{"compound": "tetragonal Cd3Pt4Li", "space_group": "I4/mmm, #139", "method": "r2SCAN+SOC", "density of states N(E) averaged over approximately EF ± 0.2 eV [states/eV per atom]": 0.296}
{"compound": "tetragonal Hf2TaC2N", "space_group": "I4mm, #107", "method": "hybrid DFT (HSE06)", "density of states N(E) averaged over approximately EF ± 0.2 eV [states/eV per atom]": 0.218}